Formula & Space group & Theory & Result \\
\hline
HgBr2 & P3m1 & optB88-vdW & conventional cell volume 271.6 Å³; number of formula units Z 3; volume per atom 30.18 Å³ \\
K2NiF4-type Ba$_2$SnO$_4$ & - & r²SCAN & unit cell volume (14 atoms) 230.3 Å³ \\
Cd$_2$P$_2$Se$_6$ & R$\bar{3}$, #148 & r²SCAN+rVV10 & unit cell volume (hexagonal axes, Z = 3) 745.2 Å³; volume per atom 24.84 Å³ \\
K3TbF6 & R3 & r²SCAN & unit cell volume (hexagonal axes, Z = 3) 579.0 Å³; volume per atom 19.30 Å³ \\
Nb$_3$Cr$_2$Mo$_3$ & Immm, #71 & r²SCAN & unit cell volume 247.4 Å³; number of formula units Z 2 \\
Nb & Im-3m & r²SCAN & unit cell volume 36.01 Å³; number of atoms in the cell 2; volume per atom 18.00 Å³ \\
Ta$_3$Al$_2$ & P4/mbm, #127 & PET-MAD-S 1.6 (machine-learned potential) & conventional cell volume (10 atoms) 167.8 Å³ \\
NaReO4 & P4/nbm & r²SCAN & cell volume 167.3 Å³; number of formula units Z 2 \\
GaAlNAs & P3m1, #156 & PET-OMat-S (machine-learned potential) & volume of the unit cell 68.20 Å³; number of atoms in the cell 4 \\
V$_2$Ir & I4/mmm, #139 & HSE12s & unit cell volume 78.67 Å³; number of formula units Z 2 \\
Tl2ZrF6 & P-3m1 & PET-OMAD-S (machine-learned potential) & unit cell volume 155.0 Å³; number of formula units Z 1 \\
MoF$_3$ & Cmcm, #63 & r²SCAN+U & unit-cell volume 828.5 Å³; number of formula units Z 12; volume per atom 17.26 Å³ \\
L11 PtAg & - & GGA-PBEsol & unit cell volume (hexagonal axes) 93.68 Å³; number of atoms in the cell 6; volume per atom 15.61 Å³ \\
V$_5$Tc$_5$O$_{24}$ & P1, #1 & HSE & cell volume V 554.2 Å³; number of formula units Z 1 \\
ZnSb$_2$ & Immm, #71 & HSE & unit cell volume 296.8 Å³; number of formula units Z 4; volume per atom 24.73 Å³ \\
Ta4Mo2Zn3Ga & Amm2 & PET-OMAD-S (machine-learned potential) & volume of the conventional unit cell (20 atoms) 307.9 Å³; volume per atom 15.40 Å³ \\
Rb$_2$MoF$_6$ & P$\bar{3}$m1, #164 & r²SCAN & volume of the conventional unit cell (9 atoms) 148.1 Å³; volume per atom 16.45 Å³ \\
Th$_2$PdAu$_3$ & P$\bar{6}$m2, #187 & r²SCAN & volume of the conventional unit cell 134.7 Å³; number of atoms in the cell 6; volume per atom 22.45 Å³ \\
luzonite AlGa3As4 & P-43m & GGA-PBEsol & cell volume 182.0 Å³; number of formula units Z 1; volume per atom 22.75 Å³ \\
KLiTlSb & R3m & GGA-PBEsol & cell volume (hexagonal axes) 376.8 Å³; number of formula units Z 3 \\
Nb2Ag & P4/nmm & MACE-MPA-0 (machine-learned potential) & unit cell volume 109.6 Å³; number of atoms in the cell 6 \\
Sr$_2$Pt$_6$AlP & R$\bar{3}$m, #166 & r²SCAN & conventional cell volume (hexagonal axes, 30 atoms) 610.2 Å³ \\
CdHg$_2$ZnS$_4$ & R3m, #160 & PBEsol+D3(BJ) & conventional cell volume (hexagonal axes, 24 atoms) 557.5 Å³ \\
In2AlP3 & P3m1 & PET-MAD-S 1.6 (machine-learned potential) & unit-cell volume (Z = 1) 143.5 Å³; volume per atom 23.91 Å³ \\
HfAgZn$_2$ & Fm$\bar{3}$m, #225 & N12 & volume of the unit cell (Z = 4) 260.5 Å³; volume per atom 16.28 Å³ \\
InF3 & R-3c & MACE-MPA-0 (a learned potential that was trained on PBE), at its own relaxed structure and not DFT's & unit-cell volume (hexagonal axes, Z = 6) 390.7 Å³ \\
ZnHgSeTe & R3m, #160 & GGA-PBEsol & unit cell volume (hexagonal axes, 12 atoms) 340.2 Å³; volume per atom 28.35 Å³ \\
2H-VSe$_2$ & - & optB88-vdW & cell volume V 124.6 Å³; number of formula units Z 2 \\
SrCd$_2$N$_2$ & P$\bar{3}$m1, #164 & r²SCAN & cell volume 82.59 Å³; number of atoms in the cell 5 \\
MgZnO$_2$ & Cmmm, #65 & r²SCAN & volume of the unit cell (16 atoms) 197.5 Å³ \\
Ho$_2$Co$_2$Hg & P4/mbm, #127 & GGA-PBE & unit cell volume (10 atoms) 194.8 Å³ \\
Sr$_2$BN$_2$I & R$\bar{3}$m, #166 & PET-OMAD-S (machine-learned potential) & volume of the unit cell (hexagonal axes, 18 atoms) 407.8 Å³; volume per atom 22.66 Å³ \\